DFT results

formula  symmetry  system  method  result
calcium thioaluminate (CaAl$_2$S$_4$)  No. 70  -  r2SCAN meta-GGA  calcium phonon band centre 138 1/cm; aluminum phonon band centre 335 1/cm; sulfur phonon band centre 250 1/cm
BaEuCu2S2F2  P4mm  -  r2SCAN meta-GGA  distance to the convex hull 47 meV atom⁻¹; cohesive energy E$_c$ 4.72 eV per atom; crystal density 6.10 g/cm3
GeVSe$_4$  No. 10  -  r2SCAN+rVV10  average QTAIM atomic volume of Ge 13.1 Å3; average QTAIM atomic volume of V 9.9 Å3; average QTAIM atomic volume of Se 27.5 Å3
K$_3$Ga$_3$As$_4$  No. 52  -  r2SCAN+rVV10  mean atoms-in-molecules (AIM) charge on K 0.77 e; mean atoms-in-molecules (AIM) charge on Ga 0.65 e; mean atoms-in-molecules (AIM) charge on As -1.06 e
Fe$_2$Mn$_3$Pt$_2$Ni  No. 25  (001)-plane biaxial strain: +3%, cell clamped out of plane  r2SCAN meta-GGA  density of states N(E) averaged over approximately E$_F$ ± 0.2 eV 0.734 states/eV per atom; DOS spin polarization near E$_F$ -56.18 %; maximum local spin moment 3.660 μB
InGaSe$_2$  No. 156  under an applied pressure of 1.5 GPa  rVV10  lowest optical-branch frequency at the BZ center (negative for an imaginary mode) 24.46 1/cm
C30H34N8O8  P-1  -  r2SCAN+rVV10  hole effective mass at 2° from [111] 8.2 m₀; hole effective mass at 20° from the b axis 47 m₀
dinickel nitride (Ni$_2$N)  No. 136  -  PET-OMat-S (machine-learned potential)  atomic volume 9.8 Å³ per atom